Computed values

## Tl2Sn2S5 (C2/c)
r2SCAN+rVV10 results
elastic stiffness constant C11: 51.6 GPa
elastic stiffness constant C12: 25.0 GPa
elastic stiffness constant C13: 30.9 GPa
elastic stiffness constant C22: 39.5 GPa
elastic stiffness constant C23: 27.4 GPa
elastic stiffness constant C33: 68.3 GPa

## AlClS (P3m1)
HSE06+BSE results
binding energy of the lowest zero-momentum exciton: 0.472 eV
optical gap (lowest bright exciton): 4.649 eV
refractive index n at 589 nm with electron-hole interaction: 2.080

## MgSr2Te3 (Pnma)
r2SCAN+rVV10 results
V_zz(Mg): -0.122 ×10²¹ V/m²
EFG asymmetry (Mg): 0.19
magnitude of the Mg quadrupole coupling constant: 0.589 MHz
highest-frequency Mg NQR line: 0.175 MHz

## Ag2GaS4Sn (I-4)
r2SCAN results
Ag 4d electron count per atom (filled states): 9.8
occupied Ag 4d band centre relative to E_F: -4.00 eV
Ga 4s electron count per atom (filled states): 1.0
occupied Ga 4s band centre relative to E_F: -9.17 eV
Ga 4p electron count per atom (filled states): 1.7
Sn 5s electron count per atom (filled states): 1.6

## InS6ScY2 (R3)
r2SCAN results
frequency of the most intense Raman mode: 311 1/cm
area fraction of the most intense Raman line in per cent: 13
Raman efficiency dS/dΩ of the most intense line: 280 ×10⁻⁹ per cm per sr
Raman scattering efficiency integrated over the whole spectrum: 2200 ×10⁻⁹ per cm per sr
isotropic average of the electronic dielectric tensor: 6.56

## NiPuS3Sr (Cmcm)
r2SCAN results
Sr 4d PDOS at E_F (states/eV/Sr atom): 0.046
Ni 3d PDOS at E_F (states/eV/Ni atom): 0.80
Pu 6d PDOS at E_F (states/eV/Pu atom): 0.074
Pu 5f PDOS at E_F (states/eV/Pu atom): 1.84
S 3p PDOS at E_F (states/eV/S atom): 0.075

## Cu4La11Si6 (C2/m)
r2SCAN results
shear modulus G: 27.9 GPa
modulus of elasticity: 72.0 GPa
Poisson ratio (ν): 0.29
theoretical density: 5.82 g/cm^3
bulk modulus −V(∂P/∂V): 57.0 GPa
universal anisotropy factor A_U: 0.28

## La3O3Sn (C2/m)
r2SCAN results
remark: has imaginary modes; may be too low, without LO-TO splitting
maximum phonon wavenumber: 471 1/cm

## CdP2Sr2 (Cmc21)
PBEsol results
incompressibility: 49 GPa

## As2CuIn3Se2 (P-4m2), interstitial nickel atom
the study of a defect (r2SCAN+rVV10, against HSE06's band edges) results
ΔE_f of the defect at midgap under optimal growth conditions for its formation: 1.61 eV
ΔE_f of the interstitial (E_F at mid-gap, μ of the pure element): 1.21 eV

## CoTaO4 (P21/c)
r2SCAN+U+rVV10 results
formation energy per atom: -2.27 eV atom⁻¹

## orthorhombic Sb2Se3 (Pnma)
r2SCAN+rVV10 results
d_NN(Sb–Se): 2.59 Å

## ordered AgIn0.5Ga0.5Te2 (I-4)
the study of doping limits (r2SCAN, against HSE06's band edges) results
depth of the n-type pinning level below the bottom of the conduction band: 0.14 eV
p-type Fermi-level pinning energy above the valence-band maximum: -0.15 eV

## Cs2Pd3Se4 (Fmmm)
r2SCAN results
magnetic moment per atom: 0.00 μB/atom

## Ba2Mn2O5 (Imma)
r2SCAN+U results
volume magnetization μ_0M: 0.70 T
spin polarization P at the Fermi energy: 100 %

## SSeSi (Ima2), free carriers (electrons)
r2SCAN+SOC results
thermopower at 600 K for a doping level of 1e+18 cm⁻³: -603 μV K⁻¹
thermopower at 600 K for a doping level of 1e+19 cm⁻³: -406 μV K⁻¹
thermopower at 600 K for a doping level of 1e+20 cm⁻³: -213 μV K⁻¹
thermopower at 600 K for a doping level of 1e+21 cm⁻³: -70 μV K⁻¹

## Fe3B (Cmcm)
r2SCAN results
theoretical density: 7.47 g/cm^3
energy above the convex hull of competing phases: 14 meV atom⁻¹
cohesive energy: 5.21 eV atom⁻¹
density of states at the Fermi level: 0.37 per eV per atom
experiment: Fe3B (tetragonal, I-4): density = 7.3 g/cm³

## B6H3LuO12 (R3c)
r2SCAN results
valence-band separation E_v1 − E_v2: 0.00 eV

## BaPr2ZnO5 (I4/mcm)
r2SCAN results
effective mass of holes in the a–b plane: 1.5 m_e
c-axis hole effective mass: 1.5 m_e

## Ag3N5O6 (Cmc21)
r2SCAN results
m_e*: 2.20 m_e

## Ba24O36WZr5 (P-3)
HSE06 results
calculated band-gap energy: 1.38 eV

## CrIr2 (Pnma)
r2SCAN results
formation energy per atom: -0.18 eV atom⁻¹

## ordered ZnS0.5Se0.25Te0.25 (R3m)
r2SCAN results
lowest zone-center optical phonon frequency (negative if imaginary): 40.27 1/cm

## CoNPtSr2 (P4/mmm)
r2SCAN results
mean atomic volume: 20.2 Å³ per atom